[r²SCAN+rVV10] fcc Ag (100) grown on tetragonal InGaAs2 (001) [zincblende (100)], lattice match 3 (remark: this method failed a lab check: work of separation): work of interfacial separation = 1.21 J/m²
[DFT-r2SCAN] ScRhIr2B in #123: interband imaginary permittivity ε″ at 0.5 eV = 21, interband imaginary permittivity ε″ at 0.75 eV = 16, interband imaginary permittivity ε″ at 1 eV = 15, interband imaginary permittivity ε″ at 1.25 eV = 19, interband imaginary permittivity ε″ at 1.5 eV = 16, interband imaginary permittivity ε″ at 2 eV = 22
[DFT-r2SCAN] Y2ScPd in #123: net magnetic moment μ = 0.47 μB per atom
[r²SCAN+rVV10] a-Sn0.55Si0.28In0.17O1.915 (remark: a learned potential made the glass): Cahill-Pohl minimum thermal conductivity at 300 K = 0.94 W/(m K), high-temperature minimum thermal conductivity (Cahill model) = 1.1 W/(m K), longitudinal sound velocity = 5.01 km s⁻¹, transverse sound speed cT = 2.68 km s⁻¹